Crystal, Space group, Functional, Mean phonon frequency ⟨ω⟩ for Mn atoms [cm-1], Mean phonon frequency ⟨ω⟩ for Sc atoms [cm-1], Mean phonon frequency ⟨ω⟩ for Ga atoms [cm-1], Mean phonon frequency ⟨ω⟩ for S atoms [cm-1]
GaScMnS4, Pnma, r²SCAN, 132, 196, 181, 242